LiCo3S8 (R-3) (double counting: fixed, kelvin: 600) was studied in PBEsol+DMFT at 600 K with a fixed double counting, where its magnetic-ion character at the poorer band edge in DMFT, set to 0 if gapless or if a wide band determines the gap equals 0.0 % and its electronic heat capacity coefficient by DMFT equals 43 mJ/(mol K²).
Ni3Ga (P6_3/mmc) (double counting: fixed, kelvin: 600) was studied in PBEsol+DMFT at 600 K with a fixed double counting, where its magnetic-ion character at the poorer band edge in DMFT, set to 0 if gapless or if a wide band determines the gap equals 0.0 % and its electronic heat capacity coefficient by DMFT equals 24.4 mJ/(mol K²). When Ni3Ga (Cu3Au type, Pm-3m) is measured, the Sommerfeld coefficient is 24 mJ/(mol K²).
LaTiO3 (R-3c) (double counting: following, kelvin: 600) was studied in PBEsol+DMFT at 600 K, where its magnetic-ion character at the poorer band edge in DMFT, set to 0 if gapless or if a wide band determines the gap equals 0.0 % and its electronic heat capacity coefficient by DMFT equals 19.5 mJ/(mol K²).